Calculations on AlNi3YZn (space group P2/m, #10) with DFT-r2SCAN yield a CIELAB lightness L* of 81, an a* of -2, a b* of 7 and a colour coordinate C* (CIELAB) of 7.